Computed values

BiF6LiZn [P-31c] by hybrid DFT (HSE06) -> calculated band gap Eg 6.03 eV
BaNp4O12 [C2/m] by hybrid DFT (HSE06) -> calculated band gap Eg 2.01 eV
F6NaPt [P312] by hybrid DFT (HSE06) -> calculated band gap Eg 1.51 eV
Dy2O2Te [I4/mmm] by hybrid DFT (HSE06) (remark: 4f levels left out) -> calculated band gap Eg 1.68 eV
Ba2NiRuTe6 [P2] by DFT (r2SCAN) -> calculated band gap Eg 0.00 eV
Cs2CuP [Cmcm] by hybrid DFT (HSE06) -> calculated band gap Eg 1.57 eV
Pt2S3Se3Sn [P3m1], -0.8% (0001) biaxial strain by DD-RSH-CAM+SOC -> calculated band gap Eg 1.16 eV
BaAl2Si2 [P-3m1] by hybrid DFT (HSE06) -> calculated band gap Eg 0.00 eV
BeCN2 [I-42d], +0.75% (001) biaxial strain by PBE0 -> calculated band gap Eg 6.67 eV
Ga2GeTe [I-42d] by r2SCANh -> calculated band gap Eg 1.18 eV
LiO4PdTl [Imma] by DFT (r2SCAN) -> calculated band gap Eg 1.29 eV
RbLiCrO4 [P63] by AM05 -> calculated band gap Eg 2.95 eV
F6IrKNa [P312] by hybrid DFT (HSE06) -> calculated band gap Eg 2.14 eV
Br6CsIn2Rb [Cm] by DD-RSH-CAM -> calculated band gap Eg 5.24 eV
H4O5RbSb [P-1] by hybrid DFT (HSE06) -> calculated band gap Eg 5.41 eV
Cu2Er2O5 [Pna2_1] by hybrid DFT (HSE06) (remark: 4f levels left out) -> calculated band gap Eg 3.62 eV
4H-CSi, (11-20) plane strained biaxially by -1.5%, remaining dimensions unchanged by hybrid DFT (HSE06) -> calculated band gap Eg 3.09 eV; vs experimental value: unstrained CSi (4H, P63mc): band gap 3.2 eV (indirect)
C13H11ClCuN3 [Cmc2_1] by hybrid DFT (HSE06) -> calculated band gap Eg 2.47 eV
BCu2GaS4 [I-4] by HISS -> calculated band gap Eg 3.52 eV
Al2Ga2NSb3 [P3m1], lattice parameters set to Ga2Al2NAs3 values by vdW-DF3-opt1 -> calculated band gap Eg 0.00 eV
Cu3N [Pm-3m] by MGGAC -> calculated band gap Eg 0.26 eV; vs experimental value: band gap 1.75 eV
Mn4O12P3 [Cc] by hybrid DFT (HSE06) -> calculated band gap Eg 1.62 eV
HfNiP [P-6m2], +2.4% biaxial strain in the (0001) plane by hybrid DFT (HSE06) -> calculated band gap Eg 0.00 eV
Sn0.875Mn0.125S [Pnma], random alloy by hybrid DFT (HSE06) (remark: The cell didn't keep the structure that is given, since its atoms moved up to 1.0 Å from their sites and its layers have bonded to each other (one Mn-S contact between them has closed from 3.42 to 2.52 Å), so its values are those of a distorted form) -> calculated band gap Eg 1.31 eV